Crystal	Symmetry	Theory	Result
Sn(HF2)F3	C2/c	r2SCAN+rVV10	conventional cell volume 337.1 Å³; number of atoms in the cell 28; volume per atom 12.04 Å³
A15 Ti3Au	-	vdW-DF2	cell volume 141.1 Å³; number of atoms in the cell 8